| formula | symmetry | method | result |
|---|---|---|---|
| Ga₂InN₃ | No. 146 | PET-OMat-S (machine-learned potential) | unit cell volume (hexagonal axes, Z = 6) 473.0 Å³ |
| KI3Cl2 | C2 | r2SCAN+rVV10 | unit cell volume 437.5 Å³; number of atoms in the cell 12; volume per atom 36.46 Å³ |
| antiperovskite CdCNi₃ | - | DFT (PBE) | unit cell volume (Z = 1) 57.79 Å³ |
| Sr₂FeO₃Br | No. 129 | r2SCAN+D3(BJ) | unit cell volume 234.7 Å³; number of atoms in the cell 14 |
| ordered Sn₀.₂₅Si₀.₇₅ | No. 115 | PET-OMAD-S (machine-learned potential) | unit cell volume 92.78 Å³; number of atoms in the cell 4; volume per atom 23.20 Å³ |
| Nb | No. 229 | DFT-LDA | unit cell volume (2 atoms) 34.04 Å³; volume per atom 17.02 Å³ |
| Pb₃STe₂ | No. 164 | SevenNet-l3i5 (machine-learned potential) | unit cell volume (Z = 1) 194.8 Å³; volume per atom 32.46 Å³ |
| Lu₄AlSiNO₈ | No. 14 | HSE06 hybrid DFT | unit cell volume (60 atoms) 775.0 Å³ |